First-principles data

At the hybrid DFT (HSE06) level, orthorhombic RbK2GaAs2 (Ibam, no. 72) shows a calculated E_g (direct) of 1.08 eV and a calculated band gap with SOC of 1.08 eV.